DFT results

- Sn2Ga3RhY3 (P-62m): DFT (r2SCAN) wavelength at the reflectance minimum 430 nm, R_min at the reflectivity dip 48 %
- YZr2Ni9 (R-3m): N12 density of electronic states g(E) within roughly 0.4 eV on either side of the Fermi level 0.972 states/eV per atom
- half-Heusler FeTaSb: DFT (r2SCAN) ΔE_hull 0.0 meV per atom, E_coh per atom 5.24 eV atom⁻¹, D_calc 11.51 g/cc, formation energy per atom including spin-orbit coupling -0.183 eV atom⁻¹
- Ge2Se3S (Cm): hybrid DFT (HSE06) calculated smallest direct gap 2.21 eV, calculated band gap with SOC 2.08 eV